compound  case  method  full width at half-maximum (FWHM) of the defect-related PL band at room temperature [eV]  defect electron-phonon coupling strength (Huang-Rhys S)
aluminium nitride  Si dopant on a N site  r2SCAN meta-GGA  0.57  8.6